DFT results

According to PBEsol, Hf$_{3}$ZrC$_{2}$S$_{2}$ [P3m1] has a volume of the conventional unit cell of 116.7 Å³ and a number of formula units Z of 1.
According to r²SCAN+U, CoBrCl [I2$_{1}$2$_{1}$2$_{1}$] has a volume of the conventional unit cell of 344.4 Å³, a number of atoms in the cell of 12 and a volume per atom of 28.70 Å³.